First-principles data

* Ce3Ni6Si2 [Im-3m]: r²SCAN electron count per formula unit in the interstitial region 0.03
* Y5Pd2Ag [No. 140]: r²SCAN electron count per formula unit in the interstitial region 0.12
* La8As3Se4 [No. 12]: r2SCAN+rVV10 electron count per formula unit in the interstitial region 0.21
* Sc5Mn [No. 12]: r²SCAN electron count per formula unit in the interstitial region 0.32